Within SCAN, monoclinic PdAu6In2 (space group C2/m, #12) (remark: doubtful: it includes the strain energy of another functional's geometry) is found to have a formation energy of -0.21 eV per atom.